Calculated properties

Within r²SCAN, sodium zinc fluoride [Pnma] is found to have a √⟨u_a²⟩ of Na at 298 K of 0.115 Å, an rms vibrational amplitude of Na in the b direction at 298 K of 0.143 Å, a u$_{rms}$ of Na along c at 298 K of 0.123 Å, a √⟨u_a²⟩ of Zn at 298 K of 0.083 Å, an rms vibrational amplitude of Zn in the b direction at 298 K of 0.085 Å and a u$_{rms}$ of Zn along c at 298 K of 0.087 Å.